DFT results

Q: What does SCAN give for Cd2Al2Se5 [P-3m1]?
A: The electron band mass is 0.16 m_e.

Task: estimate the r2SCAN+rVV10 result for Pa-3 PdAs2(100) on P42/mnm FeGa3(001).
Answer: smallest cross-interface atomic separation 2.34 Å and interfacial dipole energy 0.69 eV

Task: estimate the DFT (r2SCAN) result for TmRbO₂ [R3̄m].
Answer: phonon cut-off frequency ν_max 525 cm-1, highest long-wavelength LO phonon frequency ωLO 509 cm-1, mean vibrational frequency 246 cm-1, Debye temperature from the mean lattice vibrational frequency 472 K, width of the largest phonon bandgap 39 cm-1 and ZPE 45.7 meV atom⁻¹

Q: What does DFT (r2SCAN) give for the (101) facet of AlPt₅P [P4/mmm] (terminated by Pt over Pt and AlP)?
A: The work function is 4.96 eV.

Task: estimate the HSE06+D3 result for Sr2AlNbO6 [Fm-3m] (remark: of the electrons alone, at long wavelengths).
Answer: refractive index 2.01 and birefringence Δn 0.000

Q: What does hybrid DFT (HSE06) give for NbTaTe₄ [P1]?
A: The calculated electronic band gap Eg with SOC included is 0.00 eV.

Q: What does HSE06+D3 give for MgNa₂Si [P6₃/mmc]?
A: The cell volume per atom is 21.8 Å³/atom.

Task: estimate the r2SCAN shifted to the HSE06 gap result for Li8PbO6 [R-3].
Answer: n⊥c (λ = 589 nm) 1.85 and refractive index along the c axis at 589 nm 1.89

Q: What does DFT (r2SCAN) give for Ga₃ZnIr₄Sr₂ [P4̄m2]?
A: The cell volume per atom is 18.9 Å³/atom.

Task: estimate the hybrid DFT (HSE06) result for Na₆IrO₈ [P1̄].
Answer: calculated direct band gap 1.29 eV

Q: What does r2SCAN+rVV10 give for YMgAlSe4 [Imma]?
A: The G-modulus is 29.4 GPa, the Young's modulus E is 77.0 GPa, the Poisson's ratio ν is 0.31, the crystallographic density Dx is 4.40 g cm⁻³, the bulk modulus is 66.8 GPa and the universal anisotropy index A^U is 0.29.

Q: What does r2SCAN+rVV10 give for orthorhombic InVO₄(011) grown on tetragonal ZnSiAs₂(100)?
A: The work of separation W_sep is 0.85 J/m2, the smallest cross-interface atomic separation is 1.68 Å and the interfacial dipole energy is 0.12 eV.